LaGeSbO6 (P312)
functional: DFT-HSE06
ε_inf: 3.52
refraction index: 1.88
birefringence: 0.061
normal-incidence reflectance below the band gap: 0.093
high-frequency polarizability α∞: 13.0 Å³ per formula unit